GaAlAsSb in R3m, #160, biaxially strained by -2% in the (0001) plane | HSE06@PBE (remark: doubtful: the step to a band edge, which was taken from another method's bands, may not hold here) | calculated direct gap Eg,dir 0.925 eV